Within PET-OMat-S+D3(BJ) (machine-learned potential), ordered Hf0.75Ti0.25O2 [No. 121] is found to have a unit cell volume (24 atoms) of 260.4 Å³ and a volume per atom of 10.85 Å³.
Within DFT (PBEsol), γ′-Co3Ta is found to have a unit cell volume of 46.15 Å³ and a number of atoms in the cell of 4.
PbSnS2 [P-3m1] was studied in r2SCAN meta-GGA, where its unit cell volume equals 307.0 Å³ and its number of formula units Z equals 3.
Within DFT-LDA, TiInBr6 [R-3] is found to have a unit cell volume (hexagonal axes) of 631.4 Å³ and a number of atoms in the cell of 24.